DFT results

Task: estimate the r²SCAN+rVV10 result for orthorhombic HfSi2GeO8 (No. 65).
Answer: cell volume (Z = 2) 222.9 Å³ and volume per atom 9.288 Å³

Q: What does SevenNet-0 (machine-learned potential) give for CoCuAl2 (Pmc21)?
A: The cell volume (8 atoms) is 101.4 Å³ and the volume per atom is 12.67 Å³.

Task: estimate the PET-OMAD-S (machine-learned potential) result for TaNi2 (Immm).
Answer: cell volume (Z = 2) 76.61 Å³

Task: estimate the r2SCAN meta-GGA result for β-antimony(III,V) oxide.
Answer: cell volume 309.1 Å³ and number of atoms in the cell 24